Simulation summary

With DFT-HSE06, we obtain for Be$_{2}$Li$_{2}$PAs (space group P4mm, #99) a calculated smallest direct gap of 2.120 eV.

Calculations on Cd$_{2}$Ge$_{2}$AsP$_{3}$ (space group C2, #5) with DD-r2SCANH yield a calculated smallest direct gap of 1.353 eV.

With GW (G0W0@r2SCAN), we obtain for BeCd$_{4}$Te$_{5}$ (space group Imm2, #44) a calculated smallest direct gap of 1.968 eV.

Calculations on GaAl2P3 (space group Imm2) with HSE06@PBE yield a calculated smallest direct gap of 2.634 eV.

With DFT-HSE06, we obtain for AgBaPSe$_{3}$ (space group P2$_{1}$/m, #11) (remark: doubtful) a calculated smallest direct gap of 0.504 eV.

Calculations on NbCsI$_{5}$Cl (space group P1, #1) (at the lattice parameters of RbNbI$_{5}$Cl) with M05-2X yield a calculated smallest direct gap of 3.827 eV.

With HSE03, we obtain for Al$_{4}$NP$_{3}$ (space group Amm2, #38) (at a pressure of 4 GPa) a calculated smallest direct gap of 0.220 eV.

Calculations on the (100) surface plane of AlInSe$_{2}$ (space group P$\bar{1}$, #2) (t$_{film}$ = 9.9 Å) with HISS yield a calculated smallest direct gap of 2.233 eV.

Calculations on Pb$_{2}$Sn$_{2}$GeSTe$_{4}$ (space group Imm2, #44) (+0.5% (001) biaxial strain) with optB86b-vdW yield a calculated smallest direct gap of 0.740 eV.

With DFT-HSE06, we obtain for VLaO$_{4}$ (space group I4$_{1}$/a, #88) (initial space group C2/c) a calculated smallest direct gap of 4.733 eV.

Calculations on kesterite-type SnZnCu$_{2}$S$_{4}$ with DD-RSH-CAM yield a calculated smallest direct gap of 1.674 eV.

With DFT (LDA), we obtain for BI$_{3}$ (space group P6$_{3}$/m, #176) a calculated smallest direct gap of 2.454 eV.